First-principles data

According to r²SCAN+rVV10 with HSE06 band edges, a tin-for-indium substitution in triclinic AsIn$_3$Se$_6$ (space group P$\bar{1}$) (2i position, fractional coordinates 0.04, 0.17, 0.12) has an unpaired electron number in the q = +1 state of 0.00, an unpaired electron number in the q = 0 state of 1 and an unpaired electron number in the q = -1 state of 0.00.
According to r²SCAN, rhombohedral In$_3$O$_6$Sn (space group R$\bar{3}$) has a cell volume per atom of 14 Å3/atom.
According to r²SCAN+SOC, n-type carriers in triclinic Al$_2$S$_3$SeZn (space group P1) has a maximum PF/τ at room temperature of 8.3 ×10¹⁰ W/(m K² s), a maximum PF/τ at 600 K of 28 ×10¹⁰ W/(m K² s) and a maximum PF/τ at 900 K of 55 ×10¹⁰ W/(m K² s).
At the phonons at Γ and the response to a field (r²SCAN) level, monoclinic NbO$_8$ScSe$_2$ (space group P2$_1$/c) shows a low-frequency dielectric constant used as input to AMSET of 9.0 and a ħω_po of 58 meV.